- Sc₆BiP₂Te₃ (space group #12): r²SCAN avg. Im ε_inter for λ from 800 to 2500 nm 15